Calculated properties

r2SCAN run on W7Co6 (space group R-3m) finished: Re(ε) at 633 nm = -0.61, Im(ε) at 633 nm = 31
r2SCAN run on NdRh3Si2 (space group Imma) finished: Re(ε) at 633 nm = 2.4, Im(ε) at 633 nm = 24
r2SCAN run on Ba2SrPt2 (space group P4/mbm) finished: Re(ε) at 633 nm = 5.0, Im(ε) at 633 nm = 9.1
r2SCAN run on MnPt3 (space group I4/mmm) finished: Re(ε) at 633 nm = -4.1, Im(ε) at 633 nm = 30